DFT results

Formula; Method; Volume of the unit cell [Å³]; Number of formula units Z
CaBe2Ge2-type Ni2LaAs2; PET-OMat-S (machine-learned potential); 172.3; 2